{"compound": "Y2HfAu6", "space_group": "C2/m", "method": "DFT-r2SCAN", "product of resistivity and electron mean free path along the least favourable axis [×10⁻¹⁶ Ω m²]": 32.1}
{"compound": "GdSiO", "space_group": "R-3m", "method": "DFT-r2SCAN", "formation energy from the elements [eV per atom]": -2.29}
{"compound": "monoclinic HfO₂", "system": "Mg(Hf)-Mg(Hf) pair", "method": "PBE0", "remark": "Mg_Hf–Mg_Hf(-4) may not be converged", "binding energy E_b for (Mg(Hf)–Mg(Hf)) (q = -4) formed from Mg(Hf) (q = -2) + Mg(Hf) (q = -2) (positive if bound) [eV]": -0.71}
{"compound": "β-Si₃N₄", "system": "C(Si)-Oᵢ pair", "method": "DFT-HSE06", "remark": "C_Si–O_i(+2) can rearrange into a lower defect; C_Si–O_i(0) can rearrange into a lower defect; C_Si–O_i can rearrange into a lower defect; the host may rearrange around C_Si–O_i(+2)", "(2+/0) CTL above the VBM [eV]": 0.08, "(2+/0) CTL below the CBM [eV]": 5.69}
{"compound": "B₂NP", "space_group": "P3m1", "method": "PET-OMAD-S (machine-learned potential)", "lowest zone-center optical phonon frequency (negative if imaginary) [1/cm]": 268.7}
{"compound": "Cu₂RhF₆", "space_group": "Pnnm", "method": "r²SCAN+U", "average QTAIM charge of Cu [e]": 1.18, "average QTAIM charge of Rh [e]": 1.64, "average QTAIM charge of F [e]": -0.67}
{"compound": "Ca₂ZnWN₄", "space_group": "Pmn2₁", "method": "DFT-r2SCAN", "main component V_zz of the EFG tensor at Ca [×10²¹ V/m²]": -3.20, "electric field gradient asymmetry η at the calcium nucleus": 0.22, "absolute value of eQV_zz/h at the calcium nucleus [MHz]": 3.16, "frequency of the uppermost Ca NQR line [MHz]": 0.673, "main component V_zz of the EFG tensor at Zn [×10²¹ V/m²]": -1.92, "electric field gradient asymmetry η at the zinc nucleus": 0.59}
{"compound": "Y(NH₃)Br₃", "space_group": "P-1", "method": "r²SCAN+rVV10", "m*_DOS (electrons) [m_0]": 3.5, "conduction-band effective DOS at room temperature [cm^-3]": 1.6e+20, "energy offset of the second conduction band from the first [eV]": 0.02, "hole effective mass [m_0]": 1.9, "density-of-states mass m_d* for holes [m_0]": 3.1, "effective density of states at the valence band edge at room temperature [cm^-3]": 1.3e+20}
{"compound": "C₁₈H₁₅NO₂", "space_group": "P-1", "method": "r²SCAN+SOC", "spin-splitting energy ΔE (VB) [meV]": 0.00, "coefficient α of the SOC-induced valence-band spin splitting [eV Å]": 0.00, "CB spin splitting [meV]": 0.00, "spin-splitting parameter α of the conduction band [eV Å]": 0.00}
{"compound": "Rb₂UCl₆", "space_group": "C2/m", "method": "r²SCAN+U", "average QTAIM charge of Rb [e]": 0.89, "average QTAIM charge of U [e]": 2.41, "average QTAIM charge of Cl [e]": -0.70}
{"compound": "cubic ZnSe (110) covered by tetragonal TiAl₃ (001)", "method": "r²SCAN+rVV10", "remark": "this method failed a lab check: work of separation", "work per unit area to separate the interface into two free surfaces [J m-2]": 1.55}
{"compound": "MgHf₄N₅(1 1 0) surface", "space_group": "I4/m", "system": "slab thickness = 10.0 Å", "method": "r²SCAN+D3(BJ)-ATM", "work function [eV]": 2.74}
{"compound": "ZnGa₂TeS₃", "space_group": "P1", "method": "DFT-r2SCAN", "remark": "signs depend on the cell's orientation", "electro-optic tensor element r63 [pm/V]": 3.36, "electro-optic tensor element r41 [pm/V]": 3.35, "electro-optic tensor element r52 [pm/V]": 3.29, "electro-optic tensor element r11 [pm/V]": 1.82, "electro-optic tensor element r53 [pm/V]": 1.40, "electro-optic tensor element r31 [pm/V]": 1.07}
{"compound": "CuTa₂O₆", "space_group": "Imm2", "method": "r²SCAN+U", "E above hull [meV/atom]": 67, "theoretical density [g/cc]": 7.97, "formation enthalpy with spin-orbit coupling [eV per atom]": -2.603}
{"compound": "MgCd₄S₅", "space_group": "R3m", "system": "hole transport", "method": "HSE06+SOC", "thermopower at 600 K for a doping level of 1e+18 cm⁻³ [uV/K]": 646, "thermopower at 600 K for a doping level of 1e+19 cm⁻³ [uV/K]": 448, "thermopower at 600 K for a doping level of 1e+20 cm⁻³ [uV/K]": 256, "thermopower at 600 K for a doping level of 1e+21 cm⁻³ [uV/K]": 110}
{"compound": "ScTaO₄", "space_group": "Pnc2", "system": "scandium-site vanadium", "method": "r²SCAN with HSE06 band edges", "remark": "further charges may be stable", "free-to-bound emission linewidth at room temperature (hole capture in charge state 0) [eV]": 0.63}
{"compound": "Sc₅Ru₄Al", "space_group": "P4/mmm", "method": "DFT-r2SCAN", "Sc 3d electron count per atom (filled states)": 1.8, "band center ε_3d − E_F of occupied Sc states [eV]": -1.80, "Ru 4d electron count per atom (filled states)": 7.5, "band center ε_4d − E_F of occupied Ru states [eV]": -1.73, "Al 3p electron count per atom (filled states)": 2.4, "band center ε_3p − E_F of occupied Al states [eV]": -2.25}
{"compound": "MnCo₃Ga₄", "space_group": "P4/mmm", "system": "[001] axis strained uniaxially by +1%", "method": "HISS", "volume per atom [A^3/atom]": 13.4}
{"compound": "Ga₇AlP₈", "space_group": "F-43m", "system": "Gaᵢ", "method": "r²SCAN with HSE06 band edges", "remark": "further charges may be stable", "zero-phonon line for electron capture in charge state +2 [eV]": 1.65, "relaxation energy for electron capture in charge state +2 [eV]": 0.08, "PL peak position for radiative electron capture by the +2 charge state [eV]": 1.57, "emission FWHM at room temperature for electron capture in charge state +2 [eV]": 0.15}
{"compound": "Ba₂NbWO₆", "space_group": "Fm-3m", "method": "r²SCAN+U", "O 2p electron count per atom (filled states)": 5.0, "DOS-weighted average of E − E_VBM over occupied O 2p states [eV]": -4.64}
{"compound": "BeCd₃S₂Te₂(11-20) surface", "space_group": "R3m", "system": "slab thickness = 4.2 Å", "method": "DFT-HSE06", "calculated min. direct gap [eV]": 3.161}
{"compound": "La2TeS", "space_group": "R-3m", "method": "r²SCAN+rVV10", "shear modulus G [GPa]": 35.7, "Young's modulus [GPa]": 91.7, "Poisson's ratio": 0.28, "theoretical density [g/cc]": 6.19, "bulk modulus [GPa]": 70.9, "A_U": 2.4}
{"compound": "Na₂AgPdCl₆", "space_group": "P1", "method": "DFT-r2SCAN", "m*_DOS (electrons) [m_0]": 2.1, "conduction-band effective DOS at room temperature [cm^-3]": 7.5e+19, "energy distance to the next-lowest conduction band with the same spin orientation [eV]": 0.52, "hole effective mass [m_0]": 1.1, "density-of-states mass m_d* for holes [m_0]": 1.5, "effective density of states at the valence band edge at room temperature [cm^-3]": 4.8e+19}
{"compound": "Fe2P2O7", "space_group": "P-1", "method": "GW (G₀W₀@r²SCAN)", "calculated energy gap [eV]": 4.20}